Formula  Space group  Theory  Average electronic dielectric constant
Cu3PSe3S  Cm  r2SCAN  12.63